DFT results

r2SCAN+U gives rhombohedral NiTi₃Sb₂(PO₄)₆ [R3] a P–O nearest-neighbor distance of 1.51 angstrom, a Ti–O nearest-neighbor distance of 1.92 angstrom, a Ni–O nearest-neighbor distance of 1.95 angstrom and a Sb–O nearest-neighbor distance of 2.01 angstrom.
r2SCAN+rVV10 gives NaNdSeS [R3m] a Nd–S nearest-neighbor distance of 2.85 angstrom, a Nd–Se nearest-neighbor distance of 2.95 angstrom and a Na–S nearest-neighbor distance of 2.97 angstrom.
r2SCAN meta-GGA predicts that ErHP4O12 [P21/c] has a H–O nearest-neighbor distance of 1.01 angstrom, a P–O nearest-neighbor distance of 1.48 angstrom and an Er–O nearest-neighbor distance of 2.23 angstrom.
r2SCAN+rVV10 predicts that C10H7N3S2 [P21/m] has a C–H nearest-neighbor distance of 1.08 angstrom, a C–N nearest-neighbor distance of 1.16 angstrom, a NN C–C separation of 1.39 angstrom and a C–S nearest-neighbor distance of 1.73 angstrom.